First-principles data

formula; symmetry; system; method; result
Ir3In3Ge4; Im-3m, cubic; spin-orbit: if heavy; the Boltzmann equation for a metal (on r²SCAN's electron-phonon coupling, with PBEsol's spin-orbit correction); "resistivity due to electron-phonon scattering at 300 K 52.42 μΩ·cm; electrical resistivity due to phonon scattering at 300 K in the direction of highest conductivity (r²SCAN plus any spin-orbit coupling correction) 52.42 μΩ·cm; ρ_max/ρ_min over directions (r2SCAN, SOC-corrected where applicable) 1.00; electronic mean free path ℓ at T = 300 K from r²SCAN, with any spin–orbit coupling correction included 5.3 nm; electron Drude lifetime τD at T = 300 K from r2SCAN, with spin–orbit correction if any 10.8 fs; 300 K resistivity of 8-nm-wide square nanowires from r2SCAN, corrected for spin-orbit interaction where applicable 81.3 μΩ·cm"
WCoP2; P6_3/mmc, hexagonal; -; r2SCAN; "dimensionless electron–phonon coupling (EPC) strength λ 0.45; relative contribution of the three lowest phonon branches to λ 32 %; superconducting transition temperature 0.96 K; anisotropic Tc 1.2 K; Tc (McMillan) 1.1 K; Allen–Dynes Tc 1.1 K"
Mo-terminated molybdenum monocarbide (0001) (tungsten carbide structure)–molybdenum(110) interface; -; -; r²SCAN+rVV10; "work of separation 5.71 J/m2; interfacial work of adhesion (bounded above by 2γ of the metal) 5.71 J/m2; θc 46 °; interfacial distance 2.33 Å"
Mg4Sn5; I4/mmm; -; r2SCAN; "ωp 6.98 eV; root-mean-square Fermi velocity 10.1 ×10⁵ m/s; ρ0λ product 10.9 ×10⁻¹⁶ Ω m²; ħω_p,min 6.64 eV; maximum Drude plasma frequency 7.63 eV; ρ0λ along the best axis 9.67 ×10⁻¹⁶ Ω m²"